DFT results

With PBEsol with the coupling to phonons, we obtain for tetragonal CoCu2Be2 intermetallic (I4/mmm) a Sommerfeld coefficient γ of 3.12 mJ/(mol K²).
With r²SCAN, we obtain for calcite-type nitrate of soda (7.5 GPa) a change in volume of -13.94 %.